{"formula": "yttrium scandate (YScO3)", "sg": "#73", "case": "Sc vacancy, site 8b, x/a = 0.25, y/b = 0.25, z/c = 0.25", "xc": "r2SCAN with HSE06 band edges", "remark": "further charges may be stable", "E(+1/+3) - E_VBM [eV]": 0.73, "E_CBM - E(+1/+3) [eV]": 4.89, "E(-3/-2) - E_VBM [eV]": 1.63, "E_CBM - E(-3/-2) [eV]": 3.98}
{"formula": "Zn2Ti3O8", "sg": "#212", "case": "native O interstitial", "xc": "HSE06 hybrid DFT", "E(+2/+3) - E_VBM [eV]": 0.89, "E_CBM - E(+2/+3) [eV]": 3.52, "E(+1/+2) - E_VBM [eV]": 1.04, "E_CBM - E(+1/+2) [eV]": 3.37, "E(0/+1) - E_VBM [eV]": 1.38, "E_CBM - E(0/+1) [eV]": 3.03}
{"formula": "SnGeO4", "sg": "Cmmm", "case": "Sn vacancy", "xc": "r2SCAN with HSE06 band edges", "E(0/+1) - E_VBM [eV]": 1.23, "E_CBM - E(0/+1) [eV]": 1.74, "E(-3/0) - E_VBM [eV]": 1.98, "E_CBM - E(-3/0) [eV]": 0.99, "E(-4/-3) - E_VBM [eV]": 2.33, "E_CBM - E(-4/-3) [eV]": 0.64}
{"formula": "WZ indium(III) arsenide", "case": "Zn on the In site", "experiment": "InAs (F-43m): defect level above the valence band = 25 meV (for Zn, acceptor)", "xc": "r2SCAN+rVV10 with HSE06 band edges", "E(-1/0) - E_VBM [eV]": 0.04, "E_CBM - E(-1/0) [eV]": 0.43}
{"formula": "rock-salt lead sulphide", "case": "Ta interstitial", "xc": "DD-RSH-CAM", "remark": "further charges may be stable", "E(+4/+5) - E_VBM [eV]": 0.54, "E_CBM - E(+4/+5) [eV]": 0.03, "E(+3/+4) - E_VBM [eV]": 0.55, "E_CBM - E(+3/+4) [eV]": 0.02, "E(+2/+3) - E_VBM [eV]": 0.57, "E_CBM - E(+2/+3) [eV]": 0.00}
{"formula": "C7H7NO6Sr", "sg": "#2", "case": "O vacancy, Wyck. 2i, x/a = 0.35, y/b = 0.85, z/c = 0.47", "xc": "DD-RSH-CAM", "E(0/+2) - E_VBM [eV]": 3.32, "E_CBM - E(0/+2) [eV]": 3.40}
{"formula": "Cd2ZnTe3", "sg": "Cc", "case": "interstitial Cd", "xc": "HSE06 hybrid DFT", "remark": "further charges may be stable", "E(+1/+2) - E_VBM [eV]": 1.46, "E_CBM - E(+1/+2) [eV]": 0.30, "E(0/+1) - E_VBM [eV]": 1.53, "E_CBM - E(0/+1) [eV]": 0.24}
{"formula": "ordered Sr0.25Ca0.75Te", "sg": "#65", "case": "Li on the Sr site", "xc": "r2SCAN+rVV10 with HSE06 band edges", "remark": "further charges may be stable", "E(-1/0) - E_VBM [eV]": 0.16, "E_CBM - E(-1/0) [eV]": 2.15}
{"formula": "Al2Te5", "sg": "#12", "case": "I on the Te site, Wyck. 4i, x/a = 0.41, y/b = 0, z/c = 0.12", "xc": "r2SCAN+rVV10 with HSE06 band edges", "remark": "further charges may be stable", "E(-1/+1) - E_VBM [eV]": 1.11, "E_CBM - E(-1/+1) [eV]": 0.31}
{"formula": "Cu4SnP10", "sg": "#160", "case": "S on the P site, site 9b, x/a = 0.16, y/b = 0.84, z/c = 0.83", "xc": "r2SCAN with HSE06 band edges", "E(0/+1) - E_VBM [eV]": 1.03, "E_CBM - E(0/+1) [eV]": 0.01}
{"formula": "BeCN2", "sg": "#119", "case": "Cu on the Be site", "xc": "r2SCAN with HSE06 band edges", "E(0/+1) - E_VBM [eV]": 0.35, "E_CBM - E(0/+1) [eV]": 4.65, "E(-1/0) - E_VBM [eV]": 1.72, "E_CBM - E(-1/0) [eV]": 3.29}
{"formula": "AgAl3As2Se2", "sg": "#115", "case": "O on the As site", "xc": "r2SCAN with HSE06 band edges", "E(0/+1) - E_VBM [eV]": 1.21, "E_CBM - E(0/+1) [eV]": 0.86, "E(-1/0) - E_VBM [eV]": 1.30, "E_CBM - E(-1/0) [eV]": 0.76}
{"formula": "tetragonal strontium magnesium molybdate", "case": "F on the O site, 8h position, fractional coordinates 0.22, 0.29, 0", "xc": "r2SCAN with HSE06 band edges", "remark": "further charges may be stable", "E(0/+1) - E_VBM [eV]": 2.88, "E_CBM - E(0/+1) [eV]": 0.66}
{"formula": "2H-molybdenum(IV) sulfide", "case": "complex formed by a Mo vacancy and the H interstitial", "xc": "HSE06 hybrid DFT", "remark": "v_Mo–H_i(-3) may not be converged", "E(-3/-2) - E_VBM [eV]": 1.40, "E_CBM - E(-3/-2) [eV]": 0.04}
{"formula": "C10H14Cu2I2N4Se2", "sg": "P21/c", "case": "H vacancy, site 4e at 0.42 0.17 0.08", "xc": "r2SCAN+rVV10 with HSE06 band edges", "remark": "further charges may be stable", "E(-1/0) - E_VBM [eV]": 2.02, "E_CBM - E(-1/0) [eV]": 1.53}
{"formula": "AgMg2AlSe4", "sg": "#121", "case": "Mg vacancy", "xc": "HSE06 hybrid DFT", "remark": "further charges may be stable", "E(0/+2) - E_VBM [eV]": 0.47, "E_CBM - E(0/+2) [eV]": 2.44, "E(-1/0) - E_VBM [eV]": 0.61, "E_CBM - E(-1/0) [eV]": 2.29, "E(-2/-1) - E_VBM [eV]": 1.16, "E_CBM - E(-2/-1) [eV]": 1.75}
{"formula": "melt-quenched amorphous Zr0.1667Si0.1667O0.6667", "case": "Cl on the O site, site-averaged", "xc": "r2SCAN meta-GGA", "remark": "the same calculation in HSE06 failed its lab check; a learned potential made the glass", "E(0/+1) - E_VBM [eV]": 3.90, "E(-1/0) - E_VBM [eV]": 3.21, "E(-1/+1) - E_VBM [eV]": 3.56}
{"formula": "monoclinic zirconium oxide", "case": "F on the O site", "xc": "PBE0", "E(0/+1) - E_VBM [eV]": 5.48}
{"formula": "SrZnPF", "sg": "#129", "case": "Fe on the Zn site", "xc": "DD-RSH-CAM", "E(0/+1) - E_VBM [eV]": 0.59, "E_CBM - E(0/+1) [eV]": 1.66}
{"formula": "AgAlTe2", "sg": "I-42d", "case": "I on Te's site", "xc": "r2SCAN+rVV10 with HSE06 band edges", "E(0/+1) - E_VBM [eV]": 1.57, "E_CBM - E(0/+1) [eV]": 0.54, "E(-1/0) - E_VBM [eV]": 1.78, "E_CBM - E(-1/0) [eV]": 0.33}
{"formula": "perovskite calcium tin oxide", "case": "Cl on the O site, 4c site (0.46, 0.25, 0.6)", "xc": "HSE06 hybrid DFT", "remark": "further charges may be stable", "E(0/+1) - E_VBM [eV]": 4.16, "E_CBM - E(0/+1) [eV]": 0.02}
{"formula": "cubic yttrium(III) oxide", "sg": "#206", "case": "complex formed by Al on the Y site and N on the O site", "xc": "PBE0", "E(+3/+4) - E_VBM [eV]": 1.58, "E(+2/+3) - E_VBM [eV]": 2.23, "E(0/+2) - E_VBM [eV]": 2.67, "E(-1/0) - E_VBM [eV]": 3.18}
{"formula": "olivine-type magnesium thioaluminate", "case": "antisite S on the Al sublattice, 4c site (0.41, 0.25, 0.91)", "xc": "HSE06 hybrid DFT", "remark": "further charges may be stable", "E(+1/+3) - E_VBM [eV]": 0.24, "E_CBM - E(+1/+3) [eV]": 3.83, "E(0/+1) - E_VBM [eV]": 1.55, "E_CBM - E(0/+1) [eV]": 2.51, "E(-1/0) - E_VBM [eV]": 1.79, "E_CBM - E(-1/0) [eV]": 2.27}
{"formula": "CdGeN2", "sg": "Pna21", "case": "O on N's site, site 4a at 0.05 0.59 0.34", "xc": "r2SCAN with HSE06 band edges", "E(0/+1) - E_VBM [eV]": 2.25, "E_CBM - E(0/+1) [eV]": 0.02}
{"formula": "m-lanthanum niobate", "case": "native Nb interstitial", "xc": "HSE06 hybrid DFT", "E(+1/+2) - E_VBM [eV]": 3.45, "E_CBM - E(+1/+2) [eV]": 1.92, "E(0/+1) - E_VBM [eV]": 4.26, "E_CBM - E(0/+1) [eV]": 1.11, "E(-1/0) - E_VBM [eV]": 4.49, "E_CBM - E(-1/0) [eV]": 0.88}
{"formula": "bixbyite scandium(III) oxide", "case": "complex formed by N on the O site and N on the O site", "xc": "r2SCAN meta-GGA", "remark": "the host may rearrange around N_O–N_O(+4)", "E(+3/+4) - E_VBM [eV]": 0.28}
{"formula": "Mg2Al2Se5", "sg": "#164", "case": "Be on the Al site", "xc": "r2SCAN+rVV10 with HSE06 band edges", "remark": "further charges may be stable", "E(-1/0) - E_VBM [eV]": 0.57, "E_CBM - E(-1/0) [eV]": 1.56}
{"formula": "scheelite-type potassium pertechnetate", "case": "Sr on the K site", "xc": "r2SCAN with HSE06 band edges", "remark": "further charges may be stable; Its formation energy is below zero at every Fermi level, so either the crystal takes up this defect in bulk, or a competing phase that would limit it isn't listed", "E(0/+1) - E_VBM [eV]": 3.31, "E_CBM - E(0/+1) [eV]": 1.46}
{"formula": "alpha-aluminum trifluoride", "sg": "#167", "case": "Cu interstitial", "xc": "HSE06 hybrid DFT", "E(+1/+2) - E_VBM [eV]": 2.88, "E_CBM - E(+1/+2) [eV]": 7.64, "E(0/+1) - E_VBM [eV]": 9.01, "E_CBM - E(0/+1) [eV]": 1.51, "E(-1/0) - E_VBM [eV]": 9.28, "E_CBM - E(-1/0) [eV]": 1.24}
{"formula": "AsSF", "sg": "#11", "case": "native S interstitial", "xc": "HSE06 hybrid DFT", "E(-2/0) - E_VBM [eV]": 2.73, "E_CBM - E(-2/0) [eV]": 0.71}
{"formula": "ordered Ge0.3125Si0.6875", "sg": "#1", "case": "Ge vacancy, site 1a: 0.49 0.43 0.69", "xc": "r2SCAN with HSE06 band edges", "E(0/+1) - E_VBM [eV]": 0.17, "E_CBM - E(0/+1) [eV]": 0.91, "E(-1/0) - E_VBM [eV]": 0.81, "E_CBM - E(-1/0) [eV]": 0.26}
{"formula": "cerussite (PbCO3)", "sg": "Pnma", "case": "O vacancy, site 8d at 0.09 0.04 0.82", "xc": "DD-RSH-CAM", "remark": "further charges may be stable", "E(0/+2) - E_VBM [eV]": 3.58, "E_CBM - E(0/+2) [eV]": 2.33}